DFT results

| formula | space group | system | method | total magnetic moment per atom [μB/atom] |
|---|---|---|---|---|
| orthorhombic Ni14RhGa | Amm2, orthorhombic | - | r²SCAN | 0.63 |
| tetragonal Rb3RhO4 | I4/mmm, tetragonal | -3% [100] uniaxial strain, lateral dimensions fixed | r²SCAN | 0.25 |
| CsZnScS3 | Cmcm | - | r2SCAN+rVV10 | 0.00 |
| tetragonal Ra3Sn2O5S2 | I4/mmm, tetragonal | - | r2SCAN+rVV10 | 0.00 |
| BaVO3 | P1 | - | r2SCAN+U | 0.00 |
| yttrium francisite (YCu3O2(SeO3)2Cl) | - | - | r²SCAN | 0.20 |
| hexagonal Ba4Nb2O9 | P63/m, hexagonal | - | r2SCANh | 0.00 |
| cubic Sc2AgIn | Fm-3m, cubic | - | r²SCAN | 0.00 |
| monoclinic FeZrBr7 | Pc, monoclinic | - | r2SCAN+U+rVV10 | 0.00 |
| cubic Cr4NiGaS8 | F-43m, cubic | - | vdW-DF | 0.77 |
| monoclinic RuP3O9 | C2/c, monoclinic | - | r²SCAN | 0.00 |
| Fe6GaCd | P4/mmm | on the lattice of Fe6GaIn | WC | 1.85 |